First-principles data

r2SCAN with spin-orbit coupling, self-consistent predicts that Y4Co19Ir (Imm2) has a K (self-consistent r2SCAN+SOC) of 4.70 MJ/m³ and a self-consistent r2SCAN magnetic anisotropy energy per magnetic atom of 0.520 meV.